First-principles data

HSEsol gives ScMnCl5 [No. 15] (moments alternating up-down-up-down) a magnetic moment per atom of 0.0 μB/atom.